Calculated properties

Task: estimate the r²SCAN with spin-orbit coupling in second variation result for ThFeCo₃Ir in P6̄m2, no. 187.
Answer: orbital magnetic moment of the most magnetic atom (r2SCAN) 0.047 Bohr magnetons